First-principles data

ordered GaSe0.5S0.5 (space group P2/m)
functional: r²SCAN+rVV10
unit cell volume (16 atoms): 375.0 Å³

GaSi7Te2 (space group Cmc21)
functional: r²SCAN+D4
unit cell volume: 1923 Å³
number of formula units Z: 8

Li2PbS2Se2Sn (space group C2)
functional: r²SCAN
cell volume V (16 atoms): 387.2 Å³

AsBa2Cu2P (space group P-6m2)
functional: PET-OMAD-S (machine-learned potential)
unit cell volume: 140.8 Å³
number of formula units Z: 1

vanadia (space group I4/mmm)
functional: PET-OMat-S (machine-learned potential)
unit cell volume: 224.2 Å³
number of atoms in the cell: 14

GaLuO6Te (space group P312)
functional: r²SCAN
unit cell volume (9 atoms): 107.0 Å³

aluminium oxide (space group R-3)
functional: r²SCAN
unit cell volume (hexagonal axes, Z = 12): 526.2 Å³

α-pentatantalum trisilicide (space group I4/mcm)
functional: RPBE
volume of the conventional unit cell: 520.3 Å³
number of formula units Z: 4

AuCd2GaO4 (space group I-42m)
functional: r²SCAN
unit cell volume: 239.0 Å³
number of formula units Z: 2

HfNb6Ta5 (space group Immm)
functional: r²SCAN
unit cell volume (Z = 2): 440.2 Å³
volume per atom: 18.34 Å³

MgLi2In (space group Fm-3m)
functional: PET-OMat-S (machine-learned potential)
unit cell volume (Z = 4): 301.6 Å³

Fr2KYbI6 (space group Fm-3m)
functional: r²SCAN+rVV10
cell volume (Z = 4): 1941 Å³

Ba4ClI4Sb (space group Immm)
functional: r²SCAN
conventional cell volume: 927.3 Å³
number of atoms in the cell: 20
volume per atom: 46.36 Å³

α-germanium monotelluride (space group R3m)
functional: PBEsol
volume of the unit cell (hexagonal axes): 155.9 Å³
number of atoms in the cell: 6

Ge3Mg2S3Se2 (space group R-3m)
functional: optB88-vdW
unit cell volume (hexagonal axes, Z = 3): 621.4 Å³

TaAlW6 (space group P4/mmm)
functional: mBEEF
volume of the conventional unit cell: 124.0 Å³
number of formula units Z: 1

dysprosium aluminate (space group R-3c)
functional: MACE-MPA-0 (machine-learned potential)
conventional cell volume (hexagonal axes): 308.5 Å³
number of atoms in the cell: 30
volume per atom: 10.28 Å³

TaNbC2 (space group P4/mmm)
functional: PET-OMat-S (machine-learned potential)
volume of the unit cell: 45.31 Å³
number of formula units Z: 1

AlInPSb (space group P3m1)
functional: PET-OMat-S (machine-learned potential)
unit cell volume: 112.9 Å³
number of formula units Z: 1

Ca3OSi (space group Imma)
functional: SevenNet-0 (machine-learned potential)
unit cell volume: 422.8 Å³
number of formula units Z: 4
volume per atom: 21.14 Å³

LiAlTe2 (space group I-42d)
functional: HSEsol
unit cell volume: 467.5 Å³
number of atoms in the cell: 16

AgVO3 (space group Pm)
functional: r²SCAN+U
cell volume (5 atoms): 61.80 Å³

H2PbS2 (space group P-3m1)
functional: r²SCAN+rVV10
volume of the conventional unit cell: 103.8 Å³
number of atoms in the cell: 5

MoPtZr2 (space group Fm-3m)
functional: PET-OMAD-S (machine-learned potential)
unit cell volume (Z = 4): 284.9 Å³
volume per atom: 17.80 Å³